SrY$_{2}$O$_{4}$ (space group Pnma), missing O atom, Wyck. 4c, x/a = 0.49, y/b = 0.25, z/c = 0.28 / r²SCAN with HSE06 band edges (remark: further charges may be stable) / number of unpaired electrons in the +2 charge state: 0.00 / number of unpaired electrons in the +1 charge state: 1 / number of unpaired electrons in the 0 charge state: 0.00
Li$_{2}$Mg$_{2}$(SO$_{4}$)$_{3}$ (space group Pbcn), missing Li atom / r²SCAN with HSE06 band edges (remark: further charges may be stable) / number of unpaired electrons in the 0 charge state: 1 / number of unpaired electrons in the -1 charge state: 0.00
Mg$_{2}$SnGeN$_{4}$ (space group Pmn2$_{1}$), antisite Mg on the Sn sublattice / r²SCAN with HSE06 band edges / number of unpaired electrons in the +2 charge state: 0.00 / number of unpaired electrons in the 0 charge state: 2 / number of unpaired electrons in the -1 charge state: 1 / number of unpaired electrons in the -2 charge state: 0.00
Au(SeO3)Cl (space group P-1), interstitial O / r²SCAN+rVV10 with HSE06 band edges (remark: further charges may be stable) / number of unpaired electrons in the +1 charge state: 1 / number of unpaired electrons in the 0 charge state: 0.00
Ta$_{2}$Ni$_{3}$S$_{8}$ (space group Pbam), interstitial Ni / r²SCAN with HSE06 band edges (remark: further charges may be stable) / number of unpaired electrons in the +1 charge state: 1
Ca$_{6}$GaN$_{5}$ (space group P6$_{3}$/mcm), Li at the Ca position / r²SCAN with HSE06 band edges / number of unpaired electrons in the 0 charge state: 1 / number of unpaired electrons in the -1 charge state: 0.00
NaAgZnF$_{4}$ (space group Imma), O at the F position, 8h site at (0, 0.05, 0.24) / r²SCAN with HSE06 band edges (remark: further charges may be stable) / number of unpaired electrons in the 0 charge state: 1 / number of unpaired electrons in the -1 charge state: 0.00
ZnSeO$_{3}$ (space group Pnma), Cl at the O position, Wyckoff 8d, x = 0.19, y = 0.08, z = 0.37 / r²SCAN with HSE06 band edges / number of unpaired electrons in the +1 charge state: 0.00 / number of unpaired electrons in the 0 charge state: 1 / number of unpaired electrons in the -1 charge state: 0.00
Sr$_{2}$CuO$_{2}$Br (space group R-3m), Li at the Sr position / r²SCAN with HSE06 band edges / number of unpaired electrons in the 0 charge state: 1 / number of unpaired electrons in the -1 charge state: 0.00
MgNH (space group P6/m), Mn on Mg's site, site 6j at 0.07 0.43 0 / r²SCAN with HSE06 band edges / number of unpaired electrons in the +2 charge state: 3 / number of unpaired electrons in the +1 charge state: 4 / number of unpaired electrons in the 0 charge state: 5
scheelite-type YVO$_{4}$ (space group I4$_{1}$/a), interstitial vanadium / r²SCAN with HSE06 band edges / number of unpaired electrons in the +5 charge state: 0.00 / number of unpaired electrons in the +4 charge state: 1 / number of unpaired electrons in the +3 charge state: 2 / number of unpaired electrons in the +2 charge state: 1 / number of unpaired electrons in the +1 charge state: 2 / number of unpaired electrons in the 0 charge state: 3
Ba2SeS (space group R-3m), Se vacancy / r²SCAN+rVV10 with HSE06 band edges (remark: further charges may be stable) / number of unpaired electrons in the +2 charge state: 0.00 / number of unpaired electrons in the +1 charge state: 1 / number of unpaired electrons in the 0 charge state: 0.00
X2-Lu2SiO5 (space group C2/c), interstitial Lu / r²SCAN with HSE06 band edges / number of unpaired electrons in the +3 charge state: 0.00 / number of unpaired electrons in the +2 charge state: 1 / number of unpaired electrons in the 0 charge state: 1 / number of unpaired electrons in the -1 charge state: 2
Cu$_{3}$NbSe$_{2}$S$_{2}$ (space group Cmm2), H in an interstitial position / r²SCAN with HSE06 band edges / number of unpaired electrons in the +1 charge state: 0.00 / number of unpaired electrons in the 0 charge state: 1 / number of unpaired electrons in the -1 charge state: 0.00
BaSi$_{2}$O$_{2}$N$_{2}$ (space group Pbcn), Al at the Si position / r²SCAN with HSE06 band edges (remark: further charges may be stable) / number of unpaired electrons in the 0 charge state: 1 / number of unpaired electrons in the -1 charge state: 0.00
chalcopyrite MgSiP2 (space group I-42d), O on P's site / r²SCAN with HSE06 band edges / number of unpaired electrons in the +1 charge state: 0.00 / number of unpaired electrons in the 0 charge state: 1 / number of unpaired electrons in the -1 charge state: 0.00
C2H10As2N2O4 (space group C2/c), H vacancy, site 8f at 0.15 0.19 0.95 / r²SCAN+rVV10 with HSE06 band edges / number of unpaired electrons in the +1 charge state: 0.00 / number of unpaired electrons in the 0 charge state: 1 / number of unpaired electrons in the -1 charge state: 0.00
Ca$_{3}$AlN$_{3}$ (space group P2$_{1}$/c), antisite Al on the N sublattice, 4e Wyckoff site, (x, y, z) = (0.34, 0.07, 0.68) / r²SCAN with HSE06 band edges / number of unpaired electrons in the +4 charge state: 0.00 / number of unpaired electrons in the +3 charge state: 1 / number of unpaired electrons in the +1 charge state: 1 / number of unpaired electrons in the 0 charge state: 0.00 / number of unpaired electrons in the -1 charge state: 1 / number of unpaired electrons in the -2 charge state: 0.00
MgAl$_{2}$O$_{4}$ spinel (space group Fd-3m), vanadium at the Mg position / r²SCAN with HSE06 band edges / number of unpaired electrons in the +3 charge state: 0.00 / number of unpaired electrons in the +2 charge state: 1 / number of unpaired electrons in the +1 charge state: 2 / number of unpaired electrons in the 0 charge state: 3
HoAsO$_{4}$ (space group I4$_{1}$/amd), missing As atom / r²SCAN with HSE06 band edges / number of unpaired electrons in the +2 charge state: 1 / number of unpaired electrons in the +1 charge state: 0.00 / number of unpaired electrons in the 0 charge state: 1 / number of unpaired electrons in the -1 charge state: 0.00 / number of unpaired electrons in the -2 charge state: 1
YSc$_{5}$N$_{6}$ (space group C2/m), interstitial N / r²SCAN with HSE06 band edges (remark: further charges may be stable) / number of unpaired electrons in the +2 charge state: 1 / number of unpaired electrons in the +1 charge state: 2 / number of unpaired electrons in the -1 charge state: 0.00
wurtzite GaN (space group P63mc), Sb on Ga's site / r²SCAN with HSE06 band edges (remark: further charges may be stable) / number of unpaired electrons in the +2 charge state: 0.00 / number of unpaired electrons in the +1 charge state: 1 / number of unpaired electrons in the 0 charge state: 0.00
Ca$_{2}$MgO$_{3}$ (space group P-3m1), interstitial Mg / r²SCAN with HSE06 band edges (remark: further charges may be stable) / number of unpaired electrons in the +2 charge state: 0.00 / number of unpaired electrons in the +1 charge state: 1
K$_{5}$Y$_{2}$Si$_{4}$O$_{13}$F (space group P2$_{1}$/m), Ba at the K position, 2e Wyckoff site, (x, y, z) = (0.3, 0.25, 0.49) / r²SCAN with HSE06 band edges (remark: further charges may be stable) / number of unpaired electrons in the +1 charge state: 0.00 / number of unpaired electrons in the 0 charge state: 1
SrCrO$_{4}$ (space group I4$_{1}$/a), missing O atom / r²SCAN with HSE06 band edges (remark: further charges may be stable) / number of unpaired electrons in the +2 charge state: 0.00 / number of unpaired electrons in the +1 charge state: 1
BiAl2Se4 (space group P4/nnc), Br on Se's site / r²SCAN+rVV10 with HSE06 band edges / number of unpaired electrons in the +1 charge state: 0.00 / number of unpaired electrons in the 0 charge state: 1 / number of unpaired electrons in the -1 charge state: 0.00
InSbS$_{3}$ (space group Pnma), vanadium at the In position / r²SCAN+rVV10 with HSE06 band edges / number of unpaired electrons in the +2 charge state: 0.00 / number of unpaired electrons in the +1 charge state: 1 / number of unpaired electrons in the 0 charge state: 2 / number of unpaired electrons in the -1 charge state: 3
CaMg3(CO3)4 (space group R32), Cl on O's site, site 9e at 0.86 0 0.5 / r²SCAN with HSE06 band edges / number of unpaired electrons in the +1 charge state: 0.00 / number of unpaired electrons in the 0 charge state: 1 / number of unpaired electrons in the -1 charge state: 0.00
Y4Zr3O12 (space group P-1), interstitial Zr / r²SCAN with HSE06 band edges / number of unpaired electrons in the +4 charge state: 0.00 / number of unpaired electrons in the +3 charge state: 1 / number of unpaired electrons in the +2 charge state: 0.00 / number of unpaired electrons in the +1 charge state: 1 / number of unpaired electrons in the -1 charge state: 1
Li2CdSnS4 (space group Pmn21), In on Cd's site / r²SCAN with HSE06 band edges (remark: further charges may be stable) / number of unpaired electrons in the +1 charge state: 0.00 / number of unpaired electrons in the 0 charge state: 1
Li$_{5}$TlO$_{4}$ (space group P4$_{2}$/nmc), Sn at the Tl position / r²SCAN with HSE06 band edges (remark: further charges may be stable) / number of unpaired electrons in the +1 charge state: 0.00 / number of unpaired electrons in the 0 charge state: 1
ZnInAlO4 (space group Cmcm), Al vacancy / r²SCAN with HSE06 band edges / number of unpaired electrons in the +2 charge state: 1 / number of unpaired electrons in the +1 charge state: 2 / number of unpaired electrons in the -1 charge state: 0.00 / number of unpaired electrons in the -2 charge state: 1 / number of unpaired electrons in the -3 charge state: 0.00